First-principles data

According to DFT-r2SCAN, Sc6SnP2S3 (C2/m) has a unit cell volume of 465.1 Å³, a number of atoms in the cell of 24 and a volume per atom of 19.38 Å³.
According to PET-OMAD-S (machine-learned potential), tetragonal Ba3CaMg2 (P4/mmm) has a unit cell volume of 255.7 Å³, a number of formula units Z of 1 and a volume per atom of 42.62 Å³.
According to DFT-PBEsol, rhombohedral Ga3AlO6 (R3) has a unit cell volume (hexagonal axes, 30 atoms) of 282.9 Å³.
At the rev-vdW-DF2 level, rhombohedral Ge2O3H2 (R-3) shows a unit cell volume (hexagonal axes) of 1136 Å³, a number of atoms in the cell of 84 and a volume per atom of 13.52 Å³.
At the DFT-HSE06 level, MgZnLa2Ge2 (Immm) shows a unit cell volume of 291.8 Å³ and a number of formula units Z of 2.
At the PET-OMAD-S (machine-learned potential) level, orthorhombic Sc5Ga3N8 (Pmmm) shows a unit cell volume (16 atoms) of 169.6 Å³.
At the r2SCAN+U level, rhombohedral RbNi3(CO3)4 (R32) shows a unit cell volume (hexagonal axes) of 637.8 Å³, a number of formula units Z of 3 and a volume per atom of 10.63 Å³.
At the r2SCAN+D3(BJ)-ATM level, InP shows a unit cell volume of 203.9 Å³, a number of formula units Z of 4 and a volume per atom of 25.48 Å³.
According to DFT (LDA), cubic AgCu2In (F-43m) has a unit cell volume of 233.6 Å³ and a number of atoms in the cell of 16.
According to DFT-HSE06, rhombohedral ScIn3BN5 (R3m) has a unit cell volume (hexagonal axes) of 404.9 Å³, a number of formula units Z of 3 and a volume per atom of 13.50 Å³.
According to r2SCAN+rVV10, trigonal CsPbErBr6 (P312) has a unit cell volume of 370.5 Å³ and a number of atoms in the cell of 9.
According to DFT-PBE, orthorhombic AuPSn2O6 (Pmm2) has a unit cell volume (10 atoms) of 134.5 Å³.